At the HSEsol level, YInSe3 (space group R3m) shows a theoretical E_gap of 1.42 eV. At the DD-r2SCANH level, ScAl2GaN4 (space group Cmmm) shows a theoretical E_gap of 3.72 eV. At the HSE06 level, Rb2TcBrCl5 (space group I4mm) shows a theoretical E_gap of 3.15 eV. According to an optimally tuned hybrid with spin-orbit coupling, CsTiWO4(AsO4) (space group P3) has a theoretical E_gap of 5.96 eV.